Simulation summary

| formula | symmetry | functional | energy above the convex hull [meV/atom] | electronic DOS g(E<sub>F</sub>) [per eV per atom] | bare Sommerfeld coefficient [mJ/(mol K²)] | crystal density [g/cc] |
|---|---|---|---|---|---|---|
| K<sub>3</sub>Ag<sub>2</sub>VCl<sub>9</sub> | P-3m1 | r2SCAN+U+rVV10 | 39 | 0.14 | 5.0 | 3.06 |